DFT results

compound	space group	system	theory	remark	result
epsilon-bismuth oxide	-	Li_i defect	HSE06	-	transition level above valence band (+1/0) 3.26 eV; transition level below conduction band (+1/0) 0.01 eV
Rb2TbScTe4	P2/m	Tb on Rb's site, site 1e at 0.5 0.5 0	HSE06	4f levels left out	transition level above valence band (+2/+1) 1.20 eV; transition level below conduction band (+2/+1) 0.51 eV
B1 magnesium oxide	-	Hf_Mg defect	HSE06	-	transition level above valence band (+2/+1) 5.57 eV; transition level below conduction band (+2/+1) 0.98 eV; transition level above valence band (+1/0) 6.40 eV; transition level below conduction band (+1/0) 0.14 eV
RbTmP4O12	P21/c	Mg_Tm defect	r²SCAN with HSE06 band edges	further charges may be stable; 4f levels left out	transition level above valence band (0/-1) 2.06 eV; transition level below conduction band (0/-1) 5.52 eV